We ran DFT (PBEsol) on ZrScZn4 (#186) (constrained to the ScAgZn4 lattice) and found that its density of states within about 0.4 eV of the Fermi level is 0.944 states/eV per atom, its shear modulus (Hill average) is 63.53 GPa, its Young's modulus (Hill average) is 163.1 GPa, its elastic constant C11 is 224.7 GPa, its elastic constant C12 is 96.90 GPa and its elastic constant C13 is 78.96 GPa.